First-principles data

| Compound | Space group | Method | Remark | Result |
|---|---|---|---|---|
| rhombohedral ReTa3Hf2 | R-3m | r2SCAN+rVV10 | - | unit cell volume (hexagonal axes) 340.9 Å³; number of atoms in the cell 18 |
| tetragonal MoCaBa2O6 | I4/m | r²SCAN | - | unit cell volume 296.3 Å³; number of formula units Z 2 |
| rhombohedral SnZrN2 | R3m | r2SCANh | - | unit cell volume (hexagonal axes, 12 atoms) 198.7 Å³ |
| rhombohedral CaBe2B2O6 | R-3 | r2SCAN+rVV10 | - | unit cell volume (hexagonal axes, Z = 3) 347.8 Å³; volume per atom 10.54 Å³ |
| tetragonal Ag2InAu | P4/mmm | MS2 | - | unit cell volume 72.48 Å³; number of formula units Z 1; volume per atom 18.12 Å³ |
| monoclinic ordered Hf0.75Ti0.25O2 | C2/m | AM05 | - | unit cell volume (24 atoms) 284.5 Å³ |
| tetragonal AlRhW2 | I4/mmm | SOGGA | - | unit cell volume (8 atoms) 117.0 Å³ |
| monoclinic AlInScN3 | P21 | PBE | - | unit cell volume (Z = 2) 161.9 Å³; volume per atom 13.49 Å³ |
| trigonal Ga2Zn3 | P-3m1 | HSE06 | - | unit cell volume 90.95 Å³; number of formula units Z 1; volume per atom 18.19 Å³ |
| rhombohedral MoW | R-3m | PET-MAD-S 1.6 (machine-learned potential) | - | unit cell volume (hexagonal axes) 97.67 Å³; number of formula units Z 3; volume per atom 16.28 Å³ |
| cubic ScBiO3 | Pm-3m | PBEsol | - | unit cell volume 64.99 Å³; number of formula units Z 1; volume per atom 13.00 Å³ |
| orthorhombic ordered Sn0.5Ge0.25Si0.25O2 | Pmmm | PBE | - | unit cell volume (12 atoms) 128.3 Å³ |
| In5As2Sb3 | Imm2 | LDA | - | unit cell volume 623.7 Å³; number of atoms in the cell 20 |
| monoclinic Sn2Rb2IF5 | Cm | HSE06 | - | unit cell volume (Z = 2) 565.6 Å³ |
| cubic Mn3Cr | Pm-3m | MACE-MPA-0 (machine-learned potential) | - | unit cell volume (4 atoms) 45.99 Å³ |
| tetragonal CsP3 | I4/mcm | r2SCAN+D3(BJ)-ATM | - | unit cell volume 586.9 Å³; number of formula units Z 4 |
| tetragonal RhCoLaAs2 | P4/nmm | r²SCAN | - | unit cell volume 179.5 Å³; number of formula units Z 2 |
| AgNiI4 | C2 | PET-OMat-S (machine-learned potential) | doubtful | unit cell volume 475.8 Å³; number of atoms in the cell 12 |
| cubic WIn3 | Fm-3m | PET-MAD-S 1.6 (machine-learned potential) | - | unit cell volume 331.4 Å³; number of atoms in the cell 16; volume per atom 20.71 Å³ |
| Ta4Pt | I4/m | r2SCAN+SOC | - | unit cell volume 173.5 Å³; number of atoms in the cell 10 |
| trigonal AlGa3N3As | P3m1 | PBEsol | - | unit cell volume (8 atoms) 107.7 Å³; volume per atom 13.46 Å³ |
| TiAu8 | I4/mmm | EAM (force field) | - | unit cell volume (Z = 2) 310.0 Å³; volume per atom 17.22 Å³ |
| cubic BiAu6NaCs2 | Fm-3m | r²SCAN | - | unit cell volume 1332 Å³; number of atoms in the cell 40 |
| CdSiSbAs | I212121 | HSE06 | - | unit cell volume 431.6 Å³; number of formula units Z 4; volume per atom 26.97 Å³ |
| orthorhombic AlMnSc | Imma | r²SCAN | - | unit cell volume (Z = 4) 211.4 Å³; volume per atom 17.62 Å³ |
| hexagonal PdNi | P-6m2 | revPBE | - | unit cell volume (Z = 1) 27.40 Å³ |
| Pb8Zr7TcO24 | R3 | r²SCAN | - | unit cell volume (hexagonal axes, Z = 3) 1708 Å³ |
| rhombohedral Ga3Co4Mg | R-3m | r²SCAN | - | unit cell volume (hexagonal axes, Z = 3) 282.6 Å³ |
| CuRu3 | P-6m2 | PBEsol | - | unit cell volume (Z = 1) 52.17 Å³ |
| tetragonal FeB | I41/amd | PBE | - | unit cell volume 128.3 Å³; number of atoms in the cell 16; volume per atom 8.020 Å³ |
| monoclinic Al4In2Y3 | C2/m | r²SCAN | - | unit cell volume 401.2 Å³; number of atoms in the cell 18 |
| Gd4BiSbC4 | P4/mmm | HSE06 | - | unit cell volume 206.9 Å³; number of atoms in the cell 10 |